MoNa3O3F3 (R3) was studied in r2SCAN, where its compression modulus equals 51 GPa.
Within r2SCAN+rVV10, Bi3As (Pmm2) is found to have a volume of 32.2 Å^3/atom.
Within r2SCAN+rVV10, Th4ScO4S5 (I4/mmm) is found to have a density of 7.76 g/cm³, a formation energy with respect to competing phases of 42 meV per atom, a cohesive energy Ec of 7.18 eV per atom and a density of states at the Fermi level of 0.13 per eV per atom.
Within r2SCAN+rVV10 with HSE06 band edges, a Mg-on-Y substitution in CuYCaTeSe2 (Cmcm) (in the growth regime where the defect forms most readily) is found to have a formation energy at the VBM for charge state 0 of 1.16 eV and a formation energy at the VBM for charge state -1 of 1.19 eV.
GaMn2YC (Cmcm) was studied in r2SCAN, where its magnetic moment equals 0.00 μB per atom.
P21/m ZrTe3(001) on Fd-3m LiGa(100), fit 2 was studied in r2SCAN+rVV10, where its work of separation equals 0.791 J/m², its minimum interfacial distance equals 2.63 Å and its contact potential equals 1.07 eV.
Within r2SCAN, Al5Co6Mn (Cmmm) is found to have a manganese 3d occupation number per atom of 5.7, an occupied Mn 3d band center relative to the Fermi level of -2.43 eV, a cobalt 3d occupation number per atom of 8.0, an occupied Co 3d band center relative to the Fermi level of -1.81 eV, an aluminum 3p occupation number per atom of 2.4 and an occupied Al 3p band center relative to the Fermi level of -4.11 eV.
TiCo5 (Amm2) was studied in r2SCAN (remark: doubtful), where its electronic density of states near the Fermi level (within about 0.4 eV) equals 0.991 states/eV per atom, its near-EF spin polarization equals -57.93 %, its largest normal-mode wavenumber at the simulation cell's Brillouin-zone center equals 284.3 cm-1 and its maximum site-projected spin moment equals 1.553 μ_B.